{"formula": "InSiTe3", "sg": "P-31m", "xc": "rev-vdW-DF2", "cell volume V [Å³]": 312.6, "number of atoms in the cell": 10, "volume per atom [Å³]": 31.26}
{"formula": "silicon ditelluride", "sg": "Ibam", "xc": "r2SCAN+rVV10", "cell volume V [Å³]": 416.3, "number of atoms in the cell": 12}